Formula	Space group	Functional	Total spin moment per formula unit [μB]
potassium hexafluorovanadate(V)	No. 148	r²SCAN	0.00